substitutional Fe impurity (Al or Ga site) at the AlAs/GaAs(001) interface, areal density 1.56 × 10¹⁴ cm⁻² / r2SCAN / bulk-to-interface segregation energy ΔE_seg (GaAs bulk reference) 0.01 eV / bulk-to-interface segregation energy ΔE_seg (AlAs bulk reference) -0.04 eV / dopant energy in bulk AlAs relative to bulk GaAs 0.05 eV / band offset shift (AlAs − GaAs) 0.04 eV
Ti→Co substitution at the TiC(111)∥4H-SiC(0001) interface, areal density 0.76 × 10¹⁴ cm⁻² / r2SCAN (remark: an idealized interface; this method failed its lab check on Si and Ge) / bulk-to-interface segregation energy ΔE_seg (TiC bulk reference) -2.25 eV / ΔSBH for electrons (doped − undoped) -0.04 eV
Al in place of Si at the interface of C49-TiSi2(010) on Si(001), 1.69×10¹⁴ per cm² / HSE06 (remark: a nearly equal site gives another shift; the contact is strongly strained; an idealized interface; the same calculation in r2SCAN failed its lab check) / energy change on moving the impurity from bulk silicon to the interface -1.32 eV / segregation energy E_seg referenced to C49-TiSi2 bulk (negative = favors interface) -0.31 eV / energy change on moving the impurity from the interior of Si to the interior of C49-TiSi2 -1.01 eV
B in place of Ge at the interface of TiGe2(010) on Ge(001), 1.24×10¹⁴ per cm² / r2SCAN (remark: another sort of site lies lower; the contact is strongly strained; an idealized interface; this method failed its lab check) / energy change on moving the impurity from bulk germanium to the interface -0.65 eV / bulk-to-interface segregation energy ΔE_seg (TiGe2 bulk reference) -1.62 eV / transfer energy from bulk Ge to bulk TiGe2 0.97 eV
PtSi(110) contact on Si0.5Ge0.5(111) with Al at the Ge or Si site of the interface, areal density 0.63 × 10¹⁴ cm⁻² / r2SCAN (remark: an idealized interface; this method failed its lab check) / bulk-to-interface segregation energy ΔE_seg (Si0.5Ge0.5 bulk reference) -1.61 eV / bulk-to-interface segregation energy ΔE_seg (PtSi bulk reference) 0.08 eV
hydrogen on an interstitial interface site of a NiSi(212) film on Si(001), areal density 0.56 × 10¹⁴ cm⁻² / r2SCAN (remark: a nearly equal site gives another shift; the contact is strongly strained; an idealized interface; this method failed its lab check) / energy change on moving the impurity from bulk silicon to the interface -1.33 eV / bulk-to-interface segregation energy ΔE_seg (NiSi bulk reference) -0.71 eV
substitutional Si impurity (Ga or In site) at the In0.5Ga0.5P/GaAs(001) interface, areal density 0.78 × 10¹⁴ cm⁻² / r2SCAN / bulk-to-interface segregation energy ΔE_seg (GaAs bulk reference) -0.09 eV / bulk-to-interface segregation energy ΔE_seg (In0.5Ga0.5P bulk reference) 0.07 eV
Si-doped NiGe(101)/Ge(111) interface (Si on Ge site), areal density 1.79 × 10¹⁴ cm⁻² / r2SCAN (remark: an idealized interface; this method failed its lab check) / energy change on moving the impurity from bulk germanium to the interface -0.29 eV / bulk-to-interface segregation energy ΔE_seg (NiGe bulk reference) 0.08 eV / transfer energy from bulk Ge to bulk NiGe -0.37 eV / ΔSBH for electrons (doped − undoped) 0.00 eV
interfacial N on Si lattice sites at the Al(001)/Si(001) contact, areal density 0.42 × 10¹⁴ cm⁻² / r2SCAN (remark: another sort of site lies lower; the contact is strongly strained; an idealized interface; this method failed its lab check) / energy change on moving the impurity from bulk silicon to the interface -2.87 eV
substitutional Cd impurity (Al or Ga site) at the Al0.25Ga0.75As/GaAs(001) interface, areal density 0.78 × 10¹⁴ cm⁻² / r2SCAN / bulk-to-interface segregation energy ΔE_seg (GaAs bulk reference) 0.02 eV / bulk-to-interface segregation energy ΔE_seg (Al0.25Ga0.75As bulk reference) -0.02 eV
hydrogen on an interstitial interface site of a MoSi2(110) film on Si(111), areal density 1.95 × 10¹⁴ cm⁻² / r2SCAN (remark: the contact is strongly strained; an idealized interface; this method failed its lab check) / energy change on moving the impurity from bulk silicon to the interface -1.58 eV / bulk-to-interface segregation energy ΔE_seg (MoSi2 bulk reference) -1.32 eV / transfer energy from bulk Si to bulk MoSi2 -0.27 eV
O in place of N at the interface of AlN on GaN(0001), 2.85×10¹⁴ per cm² / HSE06 / bulk-to-interface segregation energy ΔE_seg (GaN bulk reference) 0.12 eV / bulk-to-interface segregation energy ΔE_seg (AlN bulk reference) -0.43 eV / dopant energy in bulk AlN relative to bulk GaN 0.55 eV
W in place of Ti at the interface of C54-TiSi2(010) on Si(001), 0.67×10¹⁴ per cm² / r2SCAN (remark: the contact is strongly strained; an idealized interface; this method failed its lab check) / segregation energy from bulk C54-TiSi2 0.08 eV
Pt impurity at the Zr site of the ZrB2(0001)/GaN(0001) heterointerface, areal density 2.85 × 10¹⁴ cm⁻² / HSE06 (remark: a lone dopant may differ; an idealized interface; the same calculation in r2SCAN failed its lab check on Si and Ge) / bulk-to-interface segregation energy ΔE_seg (ZrB2 bulk reference) -2.86 eV
Sb-doped NiSi(212)/Si(001) interface (Sb on Si site), areal density 1.69 × 10¹⁴ cm⁻² / r2SCAN (remark: the contact is strongly strained; the reference site may not be converged; a lone dopant may differ; an idealized interface; this method failed its lab check) / energy change on moving the impurity from bulk silicon to the interface -0.94 eV / bulk-to-interface segregation energy ΔE_seg (NiSi bulk reference) -1.24 eV / transfer energy from bulk Si to bulk NiSi 0.30 eV
substitutional N on Ge or Si sites at the Ge/Si0.25Ge0.75(001) interface, areal density 0.79 × 10¹⁴ cm⁻² / r2SCAN (remark: another sort of site lies lower; the alloy is an ordered stand-in) / bulk-to-interface segregation energy ΔE_seg (Si0.25Ge0.75 bulk reference) -0.02 eV / energy change on moving the impurity from bulk germanium to the interface -0.12 eV
S in place of Si at the interface of MoSi2(110) on Si(001), 1.12×10¹⁴ per cm² / r2SCAN (remark: a lone dopant may differ; an idealized interface; this method failed its lab check) / bulk-to-interface segregation energy ΔE_seg (MoSi2 bulk reference) -2.51 eV / ΔSBH for electrons (doped − undoped) -0.33 eV
C→N substitution at the TiC(111)∥4H-SiC(0001) interface, areal density 0.76 × 10¹⁴ cm⁻² / r2SCAN (remark: the reference site may not be converged; an idealized interface; this method failed its lab check on Si and Ge) / energy change on moving the dopant from bulk 4H-SiC to the interface -2.05 eV / bulk-to-interface segregation energy ΔE_seg (TiC bulk reference) 0.21 eV
Cu as an interstitial at the interface of In0.5Al0.5P on In0.5Ga0.5P(001), 1.55×10¹⁴ per cm² / r2SCAN / bulk-to-interface segregation energy ΔE_seg (In0.5Ga0.5P bulk reference) -0.13 eV / bulk-to-interface segregation energy ΔE_seg (In0.5Al0.5P bulk reference) 0.01 eV / dopant energy in bulk In0.5Al0.5P relative to bulk In0.5Ga0.5P -0.15 eV
Sn substituting for Si at the PtSi(001)/Si(001) interface, areal density 0.84 × 10¹⁴ cm⁻² / r2SCAN (remark: an idealized interface; this method failed its lab check) / energy change on moving the impurity from bulk silicon to the interface -0.84 eV / bulk-to-interface segregation energy ΔE_seg (PtSi bulk reference) -1.04 eV / transfer energy from bulk Si to bulk PtSi 0.20 eV
H as an interstitial at the interface of Pt(001) on GaN(0001), 1.42×10¹⁴ per cm² / r2SCAN (remark: the reference site may not be converged; a lone dopant may differ; an idealized interface; this method failed its lab check on Si and Ge) / bulk-to-interface segregation energy ΔE_seg (GaN bulk reference) -2.45 eV / energy change on moving the impurity from bulk platinum to the interface -0.80 eV / energy to move the impurity from the GaN interior to the platinum interior -1.65 eV
N-doped Ti5Si3(10-11)/Si(001) interface (N on Si site), areal density 0.56 × 10¹⁴ cm⁻² / r2SCAN (remark: another sort of site lies lower; the contact is strongly strained; an idealized interface; this method failed its lab check) / energy change on moving the impurity from bulk silicon to the interface -4.66 eV / bulk-to-interface segregation energy ΔE_seg (Ti5Si3 bulk reference) -3.54 eV
abrupt SiO2/Si(110) interface containing interstitial iron, areal density 1.59 × 10¹⁴ cm⁻² / HSE06 (remark: a nearly equal site gives another shift; an idealized interface; this method failed its lab check) / energy change on moving the impurity from bulk silicon to the interface 0.11 eV / upward shift of the SiO2 band edges relative to silicon caused by the dopant 0.07 eV
B-doped PtSi(110)/Si(111) interface (B on Si site), areal density 0.65 × 10¹⁴ cm⁻² / r2SCAN (remark: an idealized interface; this method failed its lab check) / energy change on moving the impurity from bulk silicon to the interface -0.76 eV / bulk-to-interface segregation energy ΔE_seg (PtSi bulk reference) -1.15 eV / ΔSBH for electrons (doped − undoped) 0.21 eV
H as an interstitial at the interface of Mo(110) on 4H-SiC(0001), 1.22×10¹⁴ per cm² / r2SCAN (remark: the contact is strongly strained; the reference site may not be converged; a lone dopant may differ; an idealized interface; this method failed its lab check on Si and Ge) / energy change on moving the dopant from bulk 4H-SiC to the interface -2.97 eV / energy change on moving the impurity from bulk molybdenum to the interface -0.88 eV / ΔE_partition (4H-SiC → Mo) -2.10 eV
Ga in place of Ge or Si at the interface of Si0.5Ge0.5 on Si(111), 1.95×10¹⁴ per cm² / r2SCAN (remark: the alloy is an ordered stand-in) / energy change on moving the impurity from bulk silicon to the interface -0.26 eV / bulk-to-interface segregation energy ΔE_seg (Si0.5Ge0.5 bulk reference) 0.05 eV / transfer energy from bulk Si to bulk Si0.5Ge0.5 -0.30 eV